Mo15Se19 in R-3c / r²SCAN / cell volume V (hexagonal axes, 204 atoms): 4765 Å³
zinc-blende HfC in F-43m / DFT-LDA / conventional cell volume (8 atoms): 122.1 Å³
AuBiCl4 in Cmmm / r2SCAN+D3(BJ) / unit cell volume: 342.9 Å³ / number of formula units Z: 2 / volume per atom: 28.58 Å³
CuMg26Se27 in #225 / B3LYP / volume of the unit cell: 4545 Å³ / number of formula units Z: 4 / volume per atom: 21.04 Å³
BiSb in #160 / rev-vdW-DF2 / unit-cell volume (hexagonal axes, 6 atoms): 201.6 Å³
Si7Sn in #6 / GFN1-xTB (tight binding) / volume of the unit cell: 183.7 Å³ / number of formula units Z: 1
YScAu2Ge2 in P3m1 / GGA-PBEsol / cell volume V (6 atoms): 115.4 Å³
IrZr in #63 / r²SCAN / volume of the unit cell: 282.7 Å³ / number of atoms in the cell: 16 / volume per atom: 17.67 Å³
BaLuCuS2Te in Cmcm / GGA-PBEsol / cell volume V (Z = 4): 614.1 Å³
Cr6Ga4Pd in #139 / r²SCAN / volume of the unit cell (22 atoms): 301.0 Å³
Hf3NbO8 in #10 / PET-OMat-S (machine-learned potential) / unit cell volume (12 atoms): 151.5 Å³ / volume per atom: 12.63 Å³
Al2Ca3Ge3O12 garnet / r2SCANh / volume of the unit cell (Z = 8): 1766 Å³
AgAu in Pmma / EAM (force field) / conventional cell volume (4 atoms): 67.42 Å³
Al3Li2Mg in #141 / GGA-PBEsol / unit-cell volume: 407.3 Å³ / number of atoms in the cell: 24
Cs5CuSb2 in #166 / r²SCAN / cell volume V (hexagonal axes, Z = 3): 1074 Å³ / volume per atom: 44.76 Å³
BaSr2Mg in P4mm / GGA-PBEsol / volume of the unit cell: 183.4 Å³ / number of atoms in the cell: 4 / volume per atom: 45.86 Å³